r2SCAN+rVV10 and r2SCAN run on Ag2CdSiTe2Se2 [Fmm2] finished: orientationally averaged clamped-ion permittivity = 8.33
DFT (r2SCAN) run on 3R-WS2 [No. 160] finished: orientationally averaged clamped-ion permittivity = 10.70, orientationally averaged static dielectric constant ε(0) = 10.7, average polar optical phonon (POP) energy = 47 meV, mean phonon frequency = 35 meV; vs observed: electronic permittivity = 6.8 (3R, along c, from reflectance at 0.83 um, at liquid-nitrogen temperature)